DFT results

[Stillinger-Weber (force field)] Cd₃SSe₂ [P3m1]: unit cell volume = 160.2 Å³, number of atoms in the cell = 6
[r2SCAN0] PbGe₂Se₂Te [P3m1]: unit cell volume = 162.3 Å³, number of formula units Z = 1
[r2SCAN] Ag₂CdGeSSe₃ [Amm2]: unit cell volume = 816.4 Å³, number of atoms in the cell = 32
[r2SCAN] ZrRhAs [F-43m]: unit cell volume = 223.9 Å³, number of formula units Z = 4
[r2SCAN] Cr₂W [Fmmm]: unit cell volume = 155.5 Å³, number of atoms in the cell = 12
[r2SCAN+rVV10] Cu(O₂)F₂ [C2/m]: unit cell volume = 130.4 Å³, number of atoms in the cell = 10
[PBEsol] GaAl₃BSb₅ [R3m]: unit cell volume (hexagonal axes, 30 atoms) = 807.9 Å³, volume per atom = 26.93 Å³
[r2SCAN] Ru₂GaGe [P4/mmm]: unit cell volume (4 atoms) = 54.08 Å³
[HSE06] Hf4Fe3Zn [P4/mmm]: unit cell volume (8 atoms) = 128.1 Å³
[PET-OMat-S (machine-learned potential)] La₃Pd₂Ge₂ [Immm]: unit cell volume = 359.2 Å³, number of formula units Z = 2
[HSE06] HfTiZnIn [P4mm]: unit cell volume = 74.08 Å³, number of atoms in the cell = 4, volume per atom = 18.52 Å³
[r2SCAN] BaB₂O₄ [C2/c]: unit cell volume (28 atoms) = 394.2 Å³